Calculated properties

Task: estimate the GGA-PBEsol result for rhombohedral Ni2CrTaO6 (R3, rhombohedral) (remark: another spin order may be lower).
Answer: magnetic moment 3.0 μB per formula unit

Task: estimate the GGA-PBEsol result for orthorhombic FeNiGe4 (Cmmm, orthorhombic) (remark: another spin order may be lower).
Answer: magnetic moment 0.89 μB/formula unit

Task: estimate the r²SCAN+D3 result for trigonal CaBr2·6H2O (P321, trigonal).
Answer: magnetic moment per formula unit 0.00 μB

Q: What does r²SCAN+rVV10 give for hexagonal InNbTe2 (P-6m2, hexagonal)?
A: The total spin moment is 0.00 μB/formula unit.

Q: What does r²SCAN give for In2Ti4V2N5 (P-3m1)?
A: The total magnetization is 0.00 μB per formula unit.

Task: estimate the r²SCAN result for cubic TaMnRhGa (F-43m, cubic).
Answer: total magnetic moment 0.00 μB per formula unit

Task: estimate the r²SCAN result for Ba2FeRuO6 (Fm-3m).
Answer: net moment per formula unit 0.00 μB

Q: What does r²SCAN give for hexagonal KGaGe (P63/mmc, hexagonal)?
A: The net magnetic moment is 0.00 μB/formula unit.

Q: What does GGA-PBEsol give for monoclinic TaOBr3 (P21/m, monoclinic)?
A: The magnetic moment per formula unit is 0.00 μB.

Task: estimate the r²SCAN result for cubic FeNiSb6 (Pn-3, cubic).
Answer: net moment per formula unit 0.00 μB

Q: What does r²SCAN+rVV10 give for Pm2AgHg (Fm-3m) (remark: 4f moments left out)?
A: The magnetic moment is 0.00 μB/formula unit.

Q: What does HSE06 give for trigonal SrCa2CuSi2O8 (P-3m1, trigonal) (remark: another spin order may be lower)?
A: The total magnetic moment per formula unit is 1.00 μB.

Task: estimate the r²SCAN result for BaSrTi2N4 (P4mm).
Answer: net magnetic moment 0.00 μB per formula unit

Q: What does GGA-PBEsol give for tetragonal FeYAsS (P4/nmm, tetragonal) (remark: another spin order may be lower)?
A: The net moment per formula unit is 1.83 μB.

Q: What does r²SCAN+rVV10 give for monoclinic Cs4ZnTe5 (C2/c, monoclinic)?
A: The total spin moment is 0.00 μB per formula unit.

Q: What does r²SCAN0 give for hexagonal Sc5Ga3 (P63/mcm, hexagonal)?
A: The total magnetization is 0.00 μB per formula unit.

Task: estimate the r²SCAN result for rhombohedral MgHfN2 (R-3m, rhombohedral).
Answer: magnetic moment 0.00 μB per formula unit

Task: estimate the r²SCAN+rVV10 result for orthorhombic Fe2PtPd (Pmmm, orthorhombic) (remark: another spin order may be lower).
Answer: net moment 6.99 μB/formula unit

Q: What does r²SCAN+rVV10 give for monoclinic Mg2Si2Te5S (P2, monoclinic)?
A: The total magnetic moment is 0.00 μB/formula unit.

Q: What does GGA-PBEsol give for monoclinic Fe6Co3SiGe2 (C2/m, monoclinic) (remark: doubtful: it relaxed to a cell whose proportions differ from the given one's by over 8%; another spin order may be lower)?
A: The total magnetic moment is 15.03 μB/formula unit.

Task: estimate the r²SCANh result for monoclinic KCuU2V2O12 (P21/c, monoclinic).
Answer: net magnetisation per formula unit 0.00 μB

Task: estimate the r²SCAN+rVV10 result for tetragonal CdGa2SnP4 (P-42m, tetragonal).
Answer: magnetic moment per formula unit 0.00 μB

Task: estimate the r²SCAN result for orthorhombic AgPtSbS2 (Cmc21, orthorhombic).
Answer: magnetic moment per formula unit 0.00 μB

Q: What does r²SCAN give for ThNiHg (Cmcm)?
A: The total magnetic moment per formula unit is 0.00 μB.